DFT results

NaTaO3 in Cmcm by r2SCAN → cohesion energy calculated with SO coupling 6.32 eV atom⁻¹